Computed values

orthorhombic Sr₄TeSe₃ (space group Imma) by PET-MAD-S 1.6+D3(BJ) (machine-learned potential) → volume of the unit cell 1020 Å³, number of formula units Z 4
tetragonal CsKAgInCl₆ (space group P4/nmm) by PBEsol → cell volume (Z = 2) 548.9 Å³, volume per atom 27.45 Å³
rhombohedral HgCdSTe (space group R3m) by LDA → cell volume V (hexagonal axes) 345.0 Å³, number of formula units Z 3
monoclinic C₂N₄O₄S₃ (space group C2/c) by r2SCAN+D3(BJ) → volume of the unit cell (Z = 4) 775.3 Å³
YMn2O5(OH) (space group P21) by r2SCAN+rVV10 → volume of the conventional unit cell 202.6 Å³, number of atoms in the cell 20, volume per atom 10.13 Å³
Cr6WSi (space group Pm-3) by HSEsol → conventional cell volume (Z = 1) 93.30 Å³, volume per atom 11.66 Å³
Heusler Ni₂VSn (space group Fm3̄m) by PBE0 → cell volume V (16 atoms) 220.5 Å³
orthorhombic ordered SrPd₂In₀.₂₅Ga₀.₇₅ (space group Fmm2) by r2SCAN → cell volume V (64 atoms) 1435 Å³
monoclinic hafnia (space group C2/m) by SevenNet-0 (machine-learned potential) → conventional cell volume 353.1 Å³, number of formula units Z 8
tetragonal Sr₂Ca₂SbBiO (space group I4mm) by MS-PBEl → volume of the conventional unit cell (Z = 2) 409.4 Å³
monoclinic Ti₂N₂O (space group C2/m) by r2SCAN → volume of the conventional unit cell 297.3 Å³, number of formula units Z 6, volume per atom 9.909 Å³
cubic Zn₃PbTe₄ (space group P4̄3m) by HSE06 → volume of the conventional unit cell 267.1 Å³, number of formula units Z 1, volume per atom 33.39 Å³
orthorhombic Sn₄SSe₂Te (space group Pmmm) by SevenNet-0 (machine-learned potential) → conventional cell volume 226.0 Å³, number of formula units Z 1, volume per atom 28.26 Å³
orthorhombic MgPb (space group Pmma) by PBEsol → unit cell volume 101.0 Å³, number of atoms in the cell 4
monoclinic Co₂IrPtAl₁₂ (space group Pm) by PBEsol → conventional cell volume 237.7 Å³, number of formula units Z 1
orthorhombic Sc₃RuC₄ (space group Immm) by MACE-MPA-0 (machine-learned potential) → volume of the unit cell (Z = 2) 183.9 Å³